Computed values

Task: estimate the r²SCAN result for orthorhombic neptunium titanium sulfide NpTiS3 [Pnma, No. 62].
Answer: DOS at E_F with SOC 0.27 per eV per atom

Task: estimate the r²SCAN result for tetragonal nickel dioxide [P42/mnm, No. 136].
Answer: maximum on-site magnetic moment 0.29 μB, μ_0M_s 0.18 T, magnitude of the spin polarization at the Fermi level 66 % and energy by which FM order is favored over the best competing order 7 meV per magnetic atom

Q: What does BEEF-vdW give for Ba2IrO4 [I4/mmm]?
A: The volume is 16.0 A^3/atom.

Q: What does r²SCAN give for rhombohedral potassium lithium gallium hydride KLiGa2H8 [R-3, No. 148]?
A: The ΔE_f is -0.20 eV atom⁻¹.